r2SCAN run on BeMg3SeTe2S (space group Cm) (remark: doubtful: the cell and its end members may not have kept one structure) finished: mixing enthalpy with respect to Cm BeMg3SeTe3 and Cm BeMg3SeS3 = 89.57 meV atom⁻¹